formula, symmetry, functional, result
AlFeHfIr, "F-43m, #216", HISS, calculated smallest direct gap 2.100 eV; hole mass (harmonic mean over directions) 0.329 m_e
ordered GeSe0.5Te0.5, "Pmn21, #31", HSE06, calculated smallest direct gap 1.080 eV